First-principles data

Crystal  Space group  Theory  Result
K2Rb2CdP2  R3m, no. 160  PBEsol  unit cell volume (hexagonal axes) 781.6 Å³; number of formula units Z 3
Li3AgF6  R-3, no. 148  r²SCAN  unit cell volume (hexagonal axes) 659.4 Å³; number of formula units Z 6
Ca3PI3  P21/m  r2SCAN+rVV10  unit cell volume (Z = 2) 466.5 Å³
ScTi3Si2  Fmm2, no. 42  r²SCAN  unit cell volume 395.6 Å³; number of atoms in the cell 24
Ti2MoCoIr2Si3  Amm2, no. 38  MACE-MPA-0 (machine-learned potential)  unit cell volume (Z = 2) 248.7 Å³; volume per atom 13.82 Å³
MoWNi4Si6  Pm  BLYP  unit cell volume (12 atoms) 165.6 Å³
GdBiO3  R-3, no. 148  r²SCAN  unit cell volume (hexagonal axes) 476.7 Å³; number of formula units Z 6
ScTiSb  P4/nmm, no. 129  r2SCAN+rVV10  unit cell volume 124.6 Å³; number of atoms in the cell 6
RbGeO6I  P312  SevenNet-0 (machine-learned potential)  unit cell volume 146.6 Å³; number of atoms in the cell 9; volume per atom 16.28 Å³
Hf6AlInP2  Amm2, no. 38  HSE06  unit cell volume 406.0 Å³; number of formula units Z 2
ordered Hg0.4Zn0.6S0.4Se0.6  R3m, no. 160  PBEsol  unit cell volume (hexagonal axes) 704.3 Å³; number of atoms in the cell 30
NaAlPb  P4/nmm, no. 129  PBEsol  unit cell volume (Z = 2) 156.3 Å³
CuAgAl2S2Te2  P1, no. 1  HSE06  unit cell volume (8 atoms) 193.1 Å³; volume per atom 24.14 Å³
Sn7GeO8  Cm, no. 8  rev-vdW-DF2  unit cell volume 563.0 Å³; number of formula units Z 2; volume per atom 17.59 Å³
KPb2F5  I4/mmm, no. 139  vdW-DF3-opt2  unit cell volume 283.8 Å³; number of formula units Z 2
Mg3Be2Se4Te  R3m  r²SCAN  unit cell volume (hexagonal axes) 711.6 Å³; number of atoms in the cell 30; volume per atom 23.72 Å³